[r2SCAN+rVV10] Rb2PbGe2S6 (C2/c): band centre from the valence band top (filled shells, Ge 4s) = -9.84 eV, electrons per atom (filled shells, Ge 4p) = 2.2, electrons per atom (filled shells, S 3p) = 4.7, band centre from the valence band top (filled shells, S 3p) = -1.94 eV
[r2SCAN+rVV10] RbHg2UCl6 (P-3m1): band centre from the valence band top (filled shells, U 5f) = -1.28 eV, electrons per atom (filled shells, Cl 3p) = 5.3, band centre from the valence band top (filled shells, Cl 3p) = -2.29 eV
[r2SCAN+rVV10] Rb2LaBiTe4 (P2/m): band centre from the valence band top (filled shells, Bi 6s) = -10.21 eV, electrons per atom (filled shells, Bi 6p) = 2.4, electrons per atom (filled shells, Te 5s) = 1.8, band centre from the valence band top (filled shells, Te 5s) = -9.64 eV, electrons per atom (filled shells, Te 5p) = 4.8, band centre from the valence band top (filled shells, Te 5p) = -1.14 eV
[r2SCAN+rVV10] BaSn2S3 (P21/m): band centre from the valence band top (filled shells, S 3p) = -2.64 eV
[r2SCAN+rVV10] AmICl (Pnma): band centre from the valence band top (filled shells, Cl 3p) = -5.25 eV
[r2SCAN+rVV10] Cs3LuAs2S8 (P-1): band centre from the valence band top (filled shells, As 4s) = -12.79 eV, electrons per atom (filled shells, As 4p) = 2.7, electrons per atom (filled shells, S 3p) = 4.7, band centre from the valence band top (filled shells, S 3p) = -1.81 eV
[r2SCAN+rVV10] Fr3InAs2 (Ibam): band centre from the valence band top (filled shells, As 4p) = -1.11 eV
[r2SCAN+rVV10] Sn3GeTe4 (R3m): band centre from the valence band top (filled shells, Ge 4p) = -3.71 eV, electrons per atom (filled shells, Te 5s) = 1.8, band centre from the valence band top (filled shells, Te 5s) = -11.76 eV, electrons per atom (filled shells, Te 5p) = 4.2, band centre from the valence band top (filled shells, Te 5p) = -3.29 eV
[r2SCAN+U+rVV10] Tl2CoI4 (P21/m): band centre from the valence band top (filled shells, I 5p) = -1.49 eV
[r2SCAN+rVV10] AgCdScBr6 (P-31c): band centre from the valence band top (filled shells, Br 4p) = -2.07 eV
[r2SCAN+rVV10] Rb2TeS3 (P21/c): band centre from the valence band top (filled shells, S 3p) = -1.18 eV
[r2SCAN+rVV10] Rb3LiNp2Se6 (C2/m): band centre from the valence band top (filled shells, Se 4p) = -1.48 eV